Computed values

Crystal & Space group & System & Theory & Remark & Result & measured \\
\hline
NaNbSe$_2$ & P6$_3$/mmc, #194 & n-type conduction & r2SCAN with spin–orbit coupling & The undoped crystal's own electrons and holes change the coefficient by 10 μV/K or more up to 10¹⁸ per cm³ at 600 K and up to 10¹⁹ at 900 K, and the second set's often at heavier doping and lower temperature too. Those values hang on the gap, and on giving electrons and holes the same relaxation time. r2SCAN usually makes a gap too narrow. HSE06 gives these bands a gap of 0.97 eV & maximum power factor per unit relaxation time (PF/τ) at 600 K 58 ×10¹⁰ W/(m K² s); maximum power factor per unit relaxation time (PF/τ) at 900 K 87 ×10¹⁰ W/(m K² s) & - \\
eta-carbide-type Zr$_4$Pd$_2$O & - & (110) surface & DFT-r2SCAN & - & surface energy γ 1.9 J m-2 & - \\
Pnma LaAsTe(100) on P63mc CdSe(10-10) & - & - & r2SCAN+rVV10 with HSE06 band edges & - & valence band lineup (LaAsTe measured from CdSe) 1.45 eV; conduction band lineup (LaAsTe measured from CdSe) 0.449 eV & - \\
OsI₂F₂ & No. 65 & - & r2SCAN+rVV10 & - & computed E$_g$ (direct) 0.77 eV; computed SOC-corrected band gap 0.74 eV & - \\
UCoGe & P63/mmc & - & DFT-r2SCAN & - & DOS at the Fermi level (SOC included) 0.55 per eV per atom & - \\
Sb8Se3S9 & P-1 & - & r2SCAN+rVV10 & - & occupied S 3p band center relative to the valence band maximum -2.67 eV & - \\
LiMg$_2$ReN$_4$ & Pmn2$_1$, #31 & T/K = 300 & DFT-r2SCAN & - & κ$_{lat}$ (a axis) 14 W/(m·K); lattice thermal conductivity along the b axis 15 W/(m·K); κ$_{ph}$ ∥ c 18 W/(m·K) & - \\
La$_8$Co$_3$Rh & Cm, #8 & - & DFT-r2SCAN & - & ΔE$_f$ -0.1 eV per atom & - \\
CaPdF$_4$ & I-4m2, #119 & - & DFT-HSE06 & - & computed E$_g$ (direct) 4.14 eV; computed SOC-corrected band gap 3.96 eV & - \\
Ir$_2$HfAl & I4/mmm, #139 & - & DFT-r2SCAN & - & plasma frequency along the a axis 1.3 eV; c-axis plasma frequency 9.0 eV & - \\
TiGeP₂O & No. 9 & - & DFT-HSE06 & - & ΔE$_f$ -0.8 eV per atom & - \\
YBiO$_4$ & P2/c, #13 & T/K = 300 & DFT-r2SCAN & - & intragrain lattice thermal conductivity along a for a grain size of 100 nm 3.0 W/(m·K); intragrain lattice thermal conductivity along b for a grain size of 100 nm 2.2 W/(m·K); intragranular κ$_{lat}$ along the c axis (grain size 100 nm) 3.0 W/(m·K) & - \\
CsAlP$_2$Se$_2$S$_5$ & C2, #5 & - & r2SCAN+rVV10 & - & ΔE$_f$ -0.7 eV per atom & - \\
MgNi$_3$B$_2$ & P6$_4$22, #181 & holes & r2SCAN with spin–orbit coupling & The undoped crystal's own electrons and holes change the coefficient by 10 μV/K or more up to 10²¹ per cm³ at 300 K, up to 10²¹ at 600 K and up to 10²¹ at 900 K, and the second set's often at heavier doping and lower temperature too. Those values hang on the overlap, and on giving electrons and holes the same relaxation time. r2SCAN can close a real gap & maximum power factor per unit relaxation time (PF/τ) at room temperature 14 ×10¹⁰ W/(m K² s); maximum power factor per unit relaxation time (PF/τ) at 600 K 21 ×10¹⁰ W/(m K² s); maximum power factor per unit relaxation time (PF/τ) at 900 K 13 ×10¹⁰ W/(m K² s) & - \\
AgFeF4 & Pmna & - & r2SCAN+U shifted to the HSE06 gap & - & refractive index n along [100] at λ = 589 nm 1.66; index of refraction along b at a wavelength of 589 nm 1.79; refractive index along the c axis at 589 nm 1.73 & - \\
Pb$_2$Cu$_3$B$_4$O$_{11}$ & P2/c, #13 & - & r2SCAN+U & - & first-neighbor distance r(B–O) 1.36 angstrom; first-neighbor distance r(Cu–O) 1.89 angstrom; first-neighbor distance r(Pb–O) 2.38 angstrom & - \\
quartz-type BAsO4 & P3121 & - & DFT-r2SCAN & - & As quadrupolar coupling magnitude 28.2 MHz; highest As NQR frequency 14.2 MHz & - \\
C$_5$H$_{13}$N$_3$O$_5$ & P2$_1$, #4 & - & DFT-HSE06 & - & computed band gap 5.5 eV & - \\
Mo$_3$Te$_2$S$_4$ & P3m1, #156 & holes & r2SCAN with spin–orbit coupling & The undoped crystal's own electrons and holes change the coefficient by 10 μV/K or more up to 10²⁰ per cm³ at 300 K, up to 10²¹ at 600 K and up to 10²¹ at 900 K, and the second set's often at heavier doping and lower temperature too. Those values, of which some even have their sign reversed, hang on the overlap, and on giving electrons and holes the same relaxation time. r2SCAN can close a real gap. HSE06 gives these bands no gap & absolute Seebeck coefficient S(T = 600 K) at doping level N = 1e+18 cm⁻³ 0 μV/K; absolute Seebeck coefficient S(T = 600 K) at doping level N = 1e+19 cm⁻³ 1 μV/K; absolute Seebeck coefficient S(T = 600 K) at doping level N = 1e+20 cm⁻³ 12 μV/K; absolute Seebeck coefficient S(T = 600 K) at doping level N = 1e+21 cm⁻³ 37 μV/K & - \\
BaBe$_2$H$_6$ & C2/c, #15 & - & DFT-r2SCAN & - & distance to the convex hull 46 meV/atom; atomization energy per atom 2.96 eV per atom; calculated density 2.84 g/cm^3 & - \\
orthorhombic calcium hafnate & Pnma, #62 & - & DFT-HSE06 & - & ΔE$_f$ -3.5 eV per atom & formation enthalpy -433 kcal/mol (298 K) \\
SrAgNbO4 & Cmc21 & - & DFT-r2SCAN & - & calculated density 6.02 g/cm^3; atomization energy per atom 5.67 eV per atom & - \\
Co2Al2Si & P-3m1 & -2% uniaxial strain along [0001] & DFT-r2SCAN & - & mean strain normal to the load axis 0.396 % & - \\
Pt$_5$Ga$_3$/6H-SiC(000-1) contact & - & - & r2SCAN with HSE06 band edges & this method failed its lab check & electron Schottky barrier 0.88 eV; hole Schottky barrier 2.03 eV & - \\
Sn$_2$As$_2$Te$_5$ & P-3m1, #164 & tellurium monovacancy, Wyckoff position 2d (1/3, 2/3, 0.42) & DD-RSH-CAM & further charges may be stable & (2+/0) thermodynamic transition level above the valence band edge 0.12 eV; (2+/0) thermodynamic transition level below the conduction band edge 0.07 eV & - \\
Cs$_2$AgBiF$_6$ & Fm-3m, #225 & - & r2SCAN shifted to the HSE06 gap with spin–orbit coupling & - & long-wavelength refractive index 1.68; high-frequency dielectric constant 2.81; RI at 589 nm 1.71; Abbe coefficient 26; energy at which direct absorption first reaches 1 per micrometre 4.44 eV; computed energy difference ΔE (absorption onset minus band gap) 0.59 eV & - \\
CdZn$_2$S$_3$ & Cc, #9 & T/K = 600 & DFT-r2SCAN & - & size of cubic forces relative to harmonic forces in per cent for classical thermal motion 29; Γ$_{4ph}$ as a percentage of Γ$_{total}$ for heat-carrying phonons 28; percentage of lattice thermal conductivity from wave-like tunnelling 4 & - \\
Zr$_6$RuSe$_2$ & P-62m, #189 & - & DFT-r2SCAN & - & spectral width of the indefinite-permittivity range 0.00 eV; interband ε$_2$ averaged over 800–2500 nm 42 & - \\
BaAgAs & P6$_3$/mmc, #194 & nickel substitutional on silver & r2SCAN+rVV10 with HSE06 band edges & - & emission FWHM at room temperature for electron capture in charge state 0 0.24 eV & - \\
ScSe$_2$ & C2/m, #12 & phosphorus substitutional on selenium, 4i, frac. coords. 0.46 0 0.79, growth conditions minimizing the defect's E$_{form}$ & r2SCAN with HSE06 band edges & - & defect formation energy ΔH$_D$,q (q = -1, E$_F$ = E$_V$) 2.40 eV & - \\
TiMnAu4 & C2/m & - & DFT-PBEsol & - & electronic density of states near the Fermi level (within about 0.2 eV) 0.510 states/eV per atom; spin polarisation in the vicinity of the Fermi level 32.81 %; G$_H$ 43.99 GPa; VRH-averaged elastic modulus E 120.9 GPa; largest local magnetic moment (spin contribution) 3.975 μ_B; ν$_H$ 0.374 & - \\
Rb2ZrTiS5 & Cmc21 & - & r2SCAN+rVV10 & - & m$_h$* along a 4.3 mₑ; effective mass of holes in the b direction 11 mₑ; hole effective mass along the c axis 16 mₑ & - \\